[DFT (r2SCAN)] NiFeO(PO4) (space group #62): max. AM spin splitting = 0.15 eV, average altermagnetic (AM) splitting of opposite-spin bands = 0.019 eV, energy by which the lowest altermagnetic ordering is favored over its best non-AM competitor = 10.6 meV per magnetic atom